First-principles data

Cs4LiAg3Te2S2 (P2), (001) surface | HSE06, as a correction to r²SCAN+rVV10 | surface ionisation energy by HSE06: 1.96 eV | surface electron affinity by HSE06 at the most stable face: -0.13 eV
orthorhombic InAsSe3 (010) surface (No. 36) | HSE06, as a correction to r²SCAN+rVV10 | surface ionisation energy by HSE06: 5.64 eV | surface electron affinity by HSE06 at the most stable face: 4.50 eV
monoclinic In4Sb2S9 (101) surface (No. 11) | HSE06, as a correction to r²SCAN+rVV10 | surface ionisation energy by HSE06: 5.68 eV | surface electron affinity by HSE06 at the most stable face: 3.47 eV
tetragonal AlGeAsO6 (100) surface (No. 102) | HSE06, as a correction to r²SCAN+rVV10 | surface ionisation energy by HSE06: 9.56 eV | surface electron affinity by HSE06 at the most stable face: 5.56 eV
tetragonal TiHf2GeO8 (001) surface (No. 82), against: Si | HSE06, as a correction to r²SCAN+rVV10 | surface ionisation energy by HSE06: 8.75 eV | surface electron affinity by HSE06: 3.74 eV
M-yttrium tantalate (010) surface (No. 15), atoms: as cut, against: SiC | HSE06, as a correction to r²SCAN | surface ionisation energy by HSE06: 8.50 eV | surface electron affinity by HSE06: 2.79 eV
orthorhombic ScSI (001) surface (No. 59) | HSE06, as a correction to r²SCAN+rVV10 | surface ionisation energy by HSE06: 6.69 eV | surface electron affinity by HSE06: 4.16 eV